{"compound": "K2PdO3", "space_group": "P63/mcm", "lab value": "K2PdO3 (orthorhombic): density = 3.6 g/cm³ (single crystal, X-ray density, X-ray diffraction)", "method": "r²SCAN", "formation energy relative to the convex hull [meV per atom]": 0.0, "cohesive energy [eV atom⁻¹]": 3.52, "D_calc [g/cm3]": 4.41}
{"compound": "Na3Tl2NiO6", "space_group": "C2/m", "method": "r2SCAN+U", "formation energy relative to the convex hull [meV per atom]": 51, "D_calc [g/cm3]": 7.13, "heat of formation with spin-orbit effects included [eV atom⁻¹]": -1.245}
{"compound": "K2Cd2Te2Se", "space_group": "C2/m", "method": "r2SCAN+rVV10", "formation energy relative to the convex hull [meV per atom]": 19, "cohesive energy [eV atom⁻¹]": 2.67, "D_calc [g/cm3]": 4.45, "heat of formation with spin-orbit effects included [eV atom⁻¹]": -0.922}
{"compound": "NaCeMgCl6", "space_group": "P-31c", "method": "r2SCAN+U", "formation energy relative to the convex hull [meV per atom]": 41, "D_calc [g/cm3]": 2.74}
{"compound": "NaTmGeO4", "space_group": "Pnma", "method": "r²SCAN", "remark": "4f levels left out", "formation energy relative to the convex hull [meV per atom]": 0.0, "D_calc [g/cm3]": 5.83}
{"compound": "Rb4NpO5", "space_group": "I4", "method": "r2SCAN+U", "formation energy relative to the convex hull [meV per atom]": 8, "D_calc [g/cm3]": 5.29}
{"compound": "Y2MnCrO6", "space_group": "P2_1/c", "method": "r2SCAN+U", "formation energy relative to the convex hull [meV per atom]": 26, "D_calc [g/cm3]": 5.69}
{"compound": "NaNp2Cl8", "space_group": "P-1", "method": "r2SCAN+rVV10", "formation energy relative to the convex hull [meV per atom]": 44, "cohesive energy [eV atom⁻¹]": 4.22, "D_calc [g/cm3]": 4.25, "heat of formation with spin-orbit effects included [eV atom⁻¹]": -2.250}
{"compound": "Ac2CuAlO6", "space_group": "P4/mmm", "method": "r²SCAN", "formation energy relative to the convex hull [meV per atom]": 17, "cohesive energy [eV atom⁻¹]": 6.08, "D_calc [g/cm3]": 9.03, "heat of formation with spin-orbit effects included [eV atom⁻¹]": -2.915}
{"compound": "Pm6TcO12", "space_group": "R-3", "method": "r²SCAN", "remark": "4f levels left out", "formation energy relative to the convex hull [meV per atom]": 6, "D_calc [g/cm3]": 6.86, "total magnetic moment without the 4f contribution [μB per formula unit]": 1}
{"compound": "CaCuRhF6", "space_group": "P4_2nm", "method": "r²SCAN", "formation energy relative to the convex hull [meV per atom]": 128, "cohesive energy [eV atom⁻¹]": 4.30, "D_calc [g/cm3]": 4.41}
{"compound": "Y2CrO5", "space_group": "Pnma", "method": "r2SCAN+U", "formation energy relative to the convex hull [meV per atom]": 17, "D_calc [g/cm3]": 4.91}
{"compound": "LiAu3TiTe4", "space_group": "P-43m", "method": "r2SCAN+rVV10", "formation energy relative to the convex hull [meV per atom]": 63, "cohesive energy [eV atom⁻¹]": 3.55, "D_calc [g/cm3]": 7.69, "heat of formation with spin-orbit effects included [eV atom⁻¹]": -0.431}
{"compound": "InGaMoO6", "space_group": "P4_2nm", "method": "r²SCAN", "formation energy relative to the convex hull [meV per atom]": 91, "cohesive energy [eV atom⁻¹]": 5.05, "D_calc [g/cm3]": 6.16}
{"compound": "LiMo2SbO8", "space_group": "C2/c", "method": "r²SCAN", "formation energy relative to the convex hull [meV per atom]": 6, "cohesive energy [eV atom⁻¹]": 5.20, "D_calc [g/cm3]": 5.09, "heat of formation with spin-orbit effects included [eV atom⁻¹]": -2.017}
{"compound": "Rb3SrCd2F9", "space_group": "P-3m1", "method": "r²SCAN", "formation energy relative to the convex hull [meV per atom]": 30, "cohesive energy [eV atom⁻¹]": 3.95, "D_calc [g/cm3]": 4.44}
{"compound": "Li2UMoO6", "space_group": "P1", "method": "r2SCAN+U", "formation energy relative to the convex hull [meV per atom]": 93, "D_calc [g/cm3]": 6.47}
{"compound": "K6OCl4", "space_group": "R-3c", "method": "r2SCAN+rVV10", "formation energy relative to the convex hull [meV per atom]": 5, "cohesive energy [eV atom⁻¹]": 3.23, "D_calc [g/cm3]": 2.12}
{"compound": "chromous chloride", "space_group": "Pnnm", "lab value": "density = 2.88 g/cm³ (298 K)", "method": "r2SCAN+U", "formation energy relative to the convex hull [meV per atom]": 0.0, "D_calc [g/cm3]": 2.90}
{"compound": "Cs3NaBe2F8", "space_group": "P-3m1", "method": "r²SCAN", "formation energy relative to the convex hull [meV per atom]": 5, "cohesive energy [eV atom⁻¹]": 4.56, "D_calc [g/cm3]": 4.11}
{"compound": "MnFe2Ti3(PO4)6", "space_group": "P1", "method": "r2SCAN+U", "formation energy relative to the convex hull [meV per atom]": 26, "D_calc [g/cm3]": 3.30}
{"compound": "CuH3IO6·H2O", "space_group": "P2_12_12_1", "method": "r2SCAN+rVV10", "formation energy relative to the convex hull [meV per atom]": 27, "cohesive energy [eV atom⁻¹]": 3.42, "D_calc [g/cm3]": 4.01, "heat of formation with spin-orbit effects included [eV atom⁻¹]": -0.752}
{"compound": "CsTc3Se4Br2", "space_group": "P2_1/c", "method": "r2SCAN+rVV10", "formation energy relative to the convex hull [meV per atom]": 0.0, "cohesive energy [eV atom⁻¹]": 4.39, "D_calc [g/cm3]": 5.49}
{"compound": "Cm3AsS5Cl2", "space_group": "Cc", "method": "r²SCAN", "formation energy relative to the convex hull [meV per atom]": 0.0, "cohesive energy [eV atom⁻¹]": 4.75, "D_calc [g/cm3]": 6.77, "total moment μ_tot [μB per formula unit]": 7, "heat of formation with spin-orbit effects included [eV atom⁻¹]": -1.860}
{"compound": "Fr2S2O7", "space_group": "P-1", "method": "r²SCAN", "formation energy relative to the convex hull [meV per atom]": 0.0, "D_calc [g/cm3]": 4.59, "heat of formation with spin-orbit effects included [eV atom⁻¹]": -1.776}
{"compound": "potassium octafluororhenate(VI)", "space_group": "Pnma", "lab value": "density = 4.35 g/cm³", "method": "r²SCAN", "formation energy relative to the convex hull [meV per atom]": 0.0, "cohesive energy [eV atom⁻¹]": 4.22, "D_calc [g/cm3]": 4.41, "heat of formation with spin-orbit effects included [eV atom⁻¹]": -2.732}
{"compound": "LiBaHf2F11", "space_group": "I4/m", "method": "r²SCAN", "formation energy relative to the convex hull [meV per atom]": 0.0, "cohesive energy [eV atom⁻¹]": 5.78, "D_calc [g/cm3]": 6.32, "heat of formation with spin-orbit effects included [eV atom⁻¹]": -4.038}
{"compound": "C11H10ClCuN3O2", "space_group": "P-1", "method": "r2SCAN+rVV10", "formation energy relative to the convex hull [meV per atom]": 224, "cohesive energy [eV atom⁻¹]": 4.99, "D_calc [g/cm3]": 1.90}
{"compound": "Tl2VBr2Cl4", "space_group": "Immm", "method": "r2SCAN+U+rVV10", "formation energy relative to the convex hull [meV per atom]": 27, "D_calc [g/cm3]": 5.31, "heat of formation with spin-orbit effects included [eV atom⁻¹]": -1.113}
{"compound": "CdCrO3", "space_group": "P-1", "method": "r2SCAN+U", "formation energy relative to the convex hull [meV per atom]": 64, "D_calc [g/cm3]": 6.19}
{"compound": "SrSc2Se4", "space_group": "Pnma", "method": "r2SCAN+rVV10", "formation energy relative to the convex hull [meV per atom]": 0.0, "cohesive energy [eV atom⁻¹]": 5.15, "D_calc [g/cm3]": 4.78}
{"compound": "KV2SbO8", "space_group": "C2/m", "method": "r²SCAN", "formation energy relative to the convex hull [meV per atom]": 0.0, "cohesive energy [eV atom⁻¹]": 5.21, "D_calc [g/cm3]": 3.40, "heat of formation with spin-orbit effects included [eV atom⁻¹]": -2.252}